Simulation summary

According to r2SCAN+U+rVV10, Na2Mn2Br7 in C2/m has a magnetic moment per atom of 0.82 Bohr magnetons per atom.
At the r2SCAN+U level, La₂NpO₆ (lanthanum neptunium oxide) in C2/m shows a magnetic moment per atom of 0.11 Bohr magnetons per atom.